triclinic Ag$_{8}$CuAs$_{7}$Se$_{16}$ (No. 2) / r²SCANh / total magnetic moment per formula unit 0.00 μ_B
rock-salt CdS (No. 225) / r²SCANh / total magnetic moment per formula unit 0.00 μ_B
triclinic KMg$_{4}$(PO$_{4}$)$_{3}$ (No. 2) / DFT-r2SCAN / total magnetic moment per formula unit 0.00 μ_B
cubic FeNiSb (No. 216) / DFT-r2SCAN / total magnetic moment per formula unit 0.00 μ_B
orthorhombic Sr$_{3}$Ga$_{2}$N$_{4}$ (No. 52) / r²SCAN+rVV10 / total magnetic moment per formula unit 0.00 μ_B
rhombohedral La$_{2}$GaFeO$_{6}$ (No. 148) / DFT-HSE06 (remark: not the ground state) / total magnetic moment per formula unit 5.0 μ_B
SmFeO3 (R3c) / DFT-HSE06 (remark: 4f moments left out) / total magnetic moment per formula unit 0.00 μ_B
elpasolite-type Cs$_{2}$KAgF$_{6}$ / DFT-r2SCAN / total magnetic moment per formula unit 0.00 μ_B
trigonal SrMnSeO$_{6}$ (No. 149) / r²SCAN+U / total magnetic moment per formula unit 0.00 μ_B
AgSbSe2 (R-3m) / r²SCAN+rVV10 / total magnetic moment per formula unit 0.00 μ_B
matlockite-type SmOCl / DFT-PBEsol (remark: other calculations of this phase find no net moment) / total magnetic moment per formula unit 5.00 μ_B
trigonal SrPb$_{2}$As$_{2}$ (No. 164) / r²SCAN+rVV10 / total magnetic moment per formula unit 0.00 μ_B
trigonal VPtSe2Te2 (P-3m1) / HLE17 (remark: another spin order may be lower) / total magnetic moment per formula unit 1.57 μ_B
Fe12NiPd3 (Pm-3m) / DFT-PBEsol (remark: another spin order may be lower) / total magnetic moment per formula unit 34.47 μ_B
CrSnAsO6 (P42nm) / DFT-HSE06 (remark: the magnetic order is undecided) / total magnetic moment per formula unit 0.00 μ_B
hexagonal BaMnGe$_{3}$O$_{9}$ (No. 188) / DFT-r2SCAN / total magnetic moment per formula unit 0.00 μ_B
trigonal Ta$_{10}$MoB$_{4}$C$_{9}$ (No. 164) / DFT-r2SCAN / total magnetic moment per formula unit 0.00 μ_B
trigonal Ba$_{2}$NH$_{3}$ (No. 156) / DFT-r2SCAN / total magnetic moment per formula unit 0.00 μ_B
Ca2ScGaO5 (Pnma) / DFT-HSE06 / total magnetic moment per formula unit 0.00 μ_B
orthorhombic CoNi$_{4}$Al$_{3}$ (No. 65) / DFT-r2SCAN / total magnetic moment per formula unit 0.00 μ_B
LiCu3S2 (Ibam) / r²SCAN+rVV10 / total magnetic moment per formula unit 0.00 μ_B
trigonal Sr$_{5}$Nb$_{4}$O$_{15}$ (No. 165) / DFT-HSE06 / total magnetic moment per formula unit 0.00 μ_B
PrRuAl4 (Pmma) / DFT-r2SCAN (remark: 4f moments left out) / total magnetic moment per formula unit 0.00 μ_B
Ca2Rh2Zn (C2/c) / DFT-r2SCAN / total magnetic moment per formula unit 0.00 μ_B